Computed values

At the r²SCAN+rVV10 with HSE06 band edges level, TiN(001)/SiO2(100) (rutile structure) shows an n-type SBH of 1.54 eV.